Computed values

Formula  Space group  Functional  Cell volume (40 atoms) [Å³]  Volume per atom [Å³]
CaCu3Mn2O12Ru2  C2/m  r²SCAN  392.0  9.800